{"compound": "Sb₂As₃Se₉", "space_group": "P2₁/c, #14", "method": "r²SCAN+rVV10", "unit cell volume (Z = 4) [Å³]": 1636}
{"compound": "PbSbO₃", "space_group": "Pm3̄m, #221", "method": "DFT (r2SCAN)", "unit cell volume [Å³]": 72.75, "number of atoms in the cell": 5}
{"compound": "GaIn₃N₃As", "space_group": "Amm2, #38", "method": "DFT-PBEsol", "unit cell volume (Z = 2) [Å³]": 273.8}
{"compound": "pyrite-type palladium diarsenide", "method": "DFT (r2SCAN)", "unit cell volume (Z = 4) [Å³]": 219.1, "volume per atom [Å³]": 18.26}
{"compound": "In4Te3", "space_group": "Pnnm", "method": "B3LYP", "remark": "it relaxed far from the starting structure", "unit cell volume (28 atoms) [Å³]": 1054}
{"compound": "Al₃GaP₃As", "space_group": "Pmm2, #25", "method": "DFT-PBEsol", "unit cell volume [Å³]": 167.6, "number of formula units Z": 1}
{"compound": "Hg₂FeSeTe₂", "space_group": "C2/m, #12", "method": "DFT-PBEsol", "remark": "doubtful: the cells may differ in a second way, such as a distortion that only some of them made, so their differences needn't come from the stated change", "unit cell volume (24 atoms) [Å³]": 579.8}
{"compound": "CrV₂Ti", "space_group": "P4/mmm, #123", "method": "hybrid DFT (HSE06)", "unit cell volume (Z = 1) [Å³]": 54.08}
{"compound": "Sc₄Lu₂SiS₅", "space_group": "Cmcm, #63", "method": "DFT (r2SCAN)", "unit cell volume (48 atoms) [Å³]": 913.0, "volume per atom [Å³]": 19.02}
{"compound": "Ba₂ReO₅CN", "space_group": "Pm, #6", "method": "r²SCAN+rVV10", "unit cell volume (Z = 1) [Å³]": 173.2}
{"compound": "MgAu2AgAl2", "space_group": "P-3m1", "method": "DFT-PBEsol", "unit cell volume (Z = 1) [Å³]": 99.25}
{"compound": "CuLu₃S₅", "space_group": "P2/m, #10", "method": "r²SCAN+rVV10", "unit cell volume (36 atoms) [Å³]": 781.9}
{"compound": "rock salt scandium(III) nitride", "method": "DFT (r2SCAN)", "unit cell volume (8 atoms) [Å³]": 91.60, "volume per atom [Å³]": 11.45}
{"compound": "AlPtNi", "space_group": "Pnma, #62", "method": "DFT-PBEsol", "unit cell volume [Å³]": 155.4, "number of formula units Z": 4}
{"compound": "AlAg", "space_group": "P6̄m2, #187", "method": "DFT-PBE", "unit cell volume (Z = 1) [Å³]": 33.86, "volume per atom [Å³]": 16.93}
{"compound": "ZnNi₂Co₃", "space_group": "C2/m, #12", "method": "r²SCAN+rVV10", "unit cell volume (Z = 2) [Å³]": 130.7, "volume per atom [Å³]": 10.89}
{"compound": "chalcopyrite silver thioaluminate", "space_group": "I4̄2d, #122", "method": "PET-OMat-S (machine-learned potential)", "unit cell volume [Å³]": 346.1, "number of formula units Z": 4}
{"compound": "YKrCl₃", "space_group": "Pm3̄m, #221", "method": "r²SCAN+rVV10", "unit cell volume (Z = 1) [Å³]": 146.8, "volume per atom [Å³]": 29.36}
{"compound": "CoNi3Cu2", "space_group": "P-3m1", "method": "HSEsol", "unit cell volume (12 atoms) [Å³]": 133.0, "volume per atom [Å³]": 11.09}
{"compound": "Rh₅AsP₂", "space_group": "I4/mmm, #139", "method": "DFT (r2SCAN)", "unit cell volume (32 atoms) [Å³]": 499.8, "volume per atom [Å³]": 15.62}
{"compound": "Ta₇B₂C₆", "space_group": "P6₃/mmc, #194", "method": "DFT (r2SCAN)", "unit cell volume [Å³]": 321.0, "number of formula units Z": 2}
{"compound": "FeInO₃", "space_group": "R3̄c, #167", "method": "SevenNet-0 (machine-learned potential)", "unit cell volume (hexagonal axes, 30 atoms) [Å³]": 351.1}
{"compound": "Cd2OSe", "space_group": "I-42d", "method": "DFT (r2SCAN)", "unit cell volume (16 atoms) [Å³]": 344.8, "volume per atom [Å³]": 21.55}
{"compound": "Ir₄EuB₄", "space_group": "P4₂/n, #86", "method": "DFT (r2SCAN)", "unit cell volume [Å³]": 232.0, "number of formula units Z": 2}